{"formula": "tetragonal Ni2O(PO4)", "sg": "I4_1/amd", "xc": "r2SCAN+U", "energy by which the lowest altermagnetic ordering is favored over its best non-AM competitor [meV per magnetic atom]": -19.7}